According to OFR2, CrMo2Fe6Si3 (space group Immm) has an electronic DOS in a window of about ±0.4 eV centered on the Fermi energy of 0.757 states/eV per atom, a near-EF spin polarization of 76.73 % and a maximum site-projected spin moment of 1.693 μB.
At the HSE06 hybrid DFT level, Lu2ZrP3 (space group I4/mmm) shows an electronic DOS in a window of about ±0.4 eV centered on the Fermi energy of 0.215 states/eV per atom and a frequency of the highest optical mode at Γ in the computed cell of 328.2 cm^-1.